Within PET-OMat-S (machine-learned potential), GaN2Sc (P3m1, No. 156) (-1.5% biaxial strain in the (0001) plane) is found to have a volume of 13.0 Å³/atom.
Within PBEsol, B4Fe4Zn (Immm, No. 71) is found to have a mean linear thermal expansion at 300 K in the full quasi-harmonic approximation by PBEsol of 8.8 10⁻⁶/K and a share of the positive part of the expansion at 300 K that modes with a negative Grüneisen parameter cancel, by PBEsol of 0.0 %.
AlCs2F6In (Fm-3m, No. 225) was studied in r2SCAN, where its volume equals 18.3 Å³/atom.
Pb2PdTl5 (I4/m, No. 87) was studied in r2SCAN, where its density equals 11.27 g/cm³, its cohesive energy equals 2.57 eV/atom and its states at Fermi level equals 0.488 per eV per atom.
Within our DFT code (PBEsol), Si: the Si(001) surface with 1 As, 1 P and 4 H added, structure 781b9a is found to have an energy from the start of -1.86 eV.
Ge, doped with 10^19 cm⁻³ Ga, grown at 900 °C was studied in VASP (PBEsol), where its log10 of the holes per cm³ equals 19.09 and its supersaturation equals -1.05 eV.
LiO4ScV (Imma, No. 74) was studied in r2SCAN+U, where its formation energy equals -2.95 eV/atom.
Within r2SCAN, Ba3ZnS4 (I-43m) is found to have a formation energy of -1.91 eV/atom.
PaN2 (C2/m) was studied in r2SCAN, where its density equals 10.85 g/cm³ and its cohesive energy equals 7.00 eV/atom.
Within HSE06, Ag2Na2S4Si (Fddd, No. 70) is found to have a calculated least direct gap of 2.50 eV.
B2OsW2 (Cmmm, No. 65) (no spin) was studied in r2SCAN, where its volume equals 11.3 Å³/atom.
Pd2Zn (Pnma) was studied in r2SCAN, where its density equals 10.75 g/cm³, its energy above competing phases equals -22 meV/atom, its cohesive energy equals 3.70 eV/atom and its states at Fermi level equals 0.23 per eV per atom.